First-principles data

Formula & Space group & Theory & Remark & Result \\
\hline
Cd2Na3SbS6 & C2/m, monoclinic & r2SCAN & - & conventional cell volume (Z = 2) 509.0 Å³ \\
Al3Ru2 & I4/mmm, tetragonal & MACE-MPA-0 (machine-learned potential) & - & conventional cell volume (10 atoms) 137.8 Å³ \\
Al3CoLi4O8 & R-3m, rhombohedral & r2SCAN & - & conventional cell volume (hexagonal axes, 48 atoms) 383.0 Å³; volume per atom 7.980 Å³ \\
Pd3Te2 & R32, rhombohedral & PET-OMat-S (machine-learned potential) & - & conventional cell volume (hexagonal axes) 329.2 Å³; number of atoms in the cell 15 \\
TaHf & Pm-3m, cubic & HSEsol & - & conventional cell volume 38.91 Å³; number of formula units Z 1 \\
Ag5BiO4 & P21/c & HSE06 & - & conventional cell volume (40 atoms) 682.0 Å³ \\
ZrHfSr2O6 & P4/mmm, tetragonal & PBE & - & conventional cell volume 143.6 Å³; number of formula units Z 1; volume per atom 14.36 Å³ \\
HfTiO4 & P2/c & PBE & - & conventional cell volume (12 atoms) 136.6 Å³; volume per atom 11.38 Å³ \\
Ga2Al4AsBi5 & P3m1, trigonal & r2SCAN & - & conventional cell volume 365.9 Å³; number of formula units Z 1 \\
AlTaIn2B8 & P6/mmm, hexagonal & AM05 & - & conventional cell volume 131.0 Å³; number of formula units Z 1 \\
In2GaAlAs3P & Pmm2 & PBE+D3 & - & conventional cell volume (8 atoms) 202.7 Å³ \\
Ti2BiNaO6 & C2/c, monoclinic & MACE-MPA-0 (machine-learned potential) & - & conventional cell volume 647.5 Å³; number of formula units Z 4 \\
Co3ZrB2 & R-3m, rhombohedral & PBE & - & conventional cell volume (hexagonal axes, 54 atoms) 552.4 Å³; volume per atom 10.23 Å³ \\
InRhNbLi & F-43m, cubic & PBE0 & - & conventional cell volume 247.8 Å³; number of formula units Z 4 \\
Pb2CN2Cl2 & C2/m, monoclinic & r2SCAN & - & conventional cell volume (Z = 2) 300.7 Å³; volume per atom 21.48 Å³ \\
YPt5 & P6/mmm & PET-OMAD-S (machine-learned potential) & - & conventional cell volume 106.1 Å³; number of formula units Z 1 \\
ZrTiSi2O8 & P1 & MACE-MPA-0 (machine-learned potential) & - & conventional cell volume 247.4 Å³; number of atoms in the cell 12 \\
CsLiPt8Cd2In13 & P4/nmm & r²SCAN+rVV10 & - & conventional cell volume 1091 Å³; number of atoms in the cell 50 \\
α-Ti & P63/mmc, hexagonal & GFN1-xTB (tight binding) & - & conventional cell volume (2 atoms) 36.45 Å³ \\
Fe & Fm-3m, cubic & SCAN & doubtful & conventional cell volume 39.34 Å³; number of atoms in the cell 4; volume per atom 9.834 Å³ \\
KGeBr3 & R3c, rhombohedral & r²SCAN+rVV10 & - & conventional cell volume (hexagonal axes) 1015 Å³; number of atoms in the cell 30 \\
GeCPb6 & Cm, monoclinic & PBEsol & - & conventional cell volume 439.1 Å³; number of formula units Z 2 \\
glaserite-type Rb3LuP2O8 & - & r2SCAN & - & conventional cell volume (Z = 1) 223.7 Å³ \\
ScKSe2 & R3m, rhombohedral & r2SCAN & - & conventional cell volume (hexagonal axes) 315.2 Å³; number of atoms in the cell 12 \\